DFT results

We ran r²SCAN on LaTi₂PdAu (I4mm) (at the lattice parameters of LaTi₂PdRh) and found that its minimum optical phonon frequency ω_min at the Γ point (imaginary modes negative) is 98.08 1/cm. When B2S2Te9 (C2) is calculated with rVV10, the minimum optical phonon frequency ω_min at the Γ point (imaginary modes negative) is 23.67 1/cm. We ran r2SCAN+D3(BJ) on C30H32N2O2 (P-1) (at 3 GPa) and found that its minimum optical phonon frequency ω_min at the Γ point (imaginary modes negative) is 63.58 1/cm. We ran GGA-PBEsol on RhIn₂ (P4/mmm) (at the lattice parameters of CoIn₂) and found that its minimum optical phonon frequency ω_min at the Γ point (imaginary modes negative) is 99.58 1/cm.